{"compound": "cubic antiperovskite Na₃HTe", "system": "carriers: holes", "method": "PBEsol, with HSE06's band energies", "full-matrix-element hole mobility along the axis where it is largest [cm² V⁻¹ s⁻¹]": 7, "hole weighted mobility μ_w (mobility × DOS mass^(3/2)) [cm² V⁻¹ s⁻¹]": 40, "hole transport lifetime τ_tr [fs]": 5, "ρ_acoustic/ρ_total for holes, to the nearest 5% [%]": 0.0, "valence-band DOS mass m*_DOS based on HSE06 band energies [m₀]": 3.16}
{"compound": "LiCoS2", "space_group": "P-3m1", "system": "carriers: holes", "method": "PBEsol, with HSE06's band energies", "full-matrix-element hole mobility along the axis where it is largest [cm² V⁻¹ s⁻¹]": 330, "μ_h ⊥ c (tetragonal, trigonal or hexagonal) [cm² V⁻¹ s⁻¹]": 330, "c-axis hole mobility (tetragonal, trigonal or hexagonal crystal) [cm² V⁻¹ s⁻¹]": 170, "hole weighted mobility μ_w (mobility × DOS mass^(3/2)) [cm² V⁻¹ s⁻¹]": 1000, "hole transport lifetime τ_tr [fs]": 57, "magnitude of the thermoelectric power α for hole doping of 10¹⁸ cm⁻³ within that model [uV/K]": 520}